Computed values

* ordered K0.5Na0.5P (P2_12_12_1): DFT-r2SCAN volume of the conventional unit cell (16 atoms) 404.0 Å³
* TiBiFe2O6 (R3): DFT-PBEsol conventional cell volume (hexagonal axes) 338.1 Å³, number of atoms in the cell 30
* K2VBr6 (C2/m): r2SCAN+D3(BJ)-ATM cell volume V 536.4 Å³, number of formula units Z 2
* Hf3B2 (P4/mbm): PET-OMat-S (machine-learned potential) conventional cell volume 146.2 Å³, number of formula units Z 2
* Hf3Ni2Si4 (C2/m): r2SCAN+rVV10 cell volume (18 atoms) 266.0 Å³
* KSrLaF6 (Imm2): DFT-r2SCAN conventional cell volume 302.4 Å³, number of formula units Z 2, volume per atom 16.80 Å³
* HgCd2BeTe4 (Pmn2_1): r2SCAN+rVV10 volume of the unit cell 496.5 Å³, number of atoms in the cell 16
* B4NP3 (Pmm2): DFT-PBEsol unit-cell volume 80.41 Å³, number of formula units Z 1
* Ag2ZnSnTe4 (Fmm2): DFT-PBEsol unit-cell volume 998.7 Å³, number of formula units Z 4
* RhBiS (P2_13): DFT-r2SCAN cell volume (Z = 4) 236.3 Å³
* FeZrO4 (P1): r2SCAN+U volume of the unit cell (Z = 12) 864.7 Å³
* trigonal BaSi2 (P-3m1): SevenNet-l3i5 (machine-learned potential) unit-cell volume (3 atoms) 77.66 Å³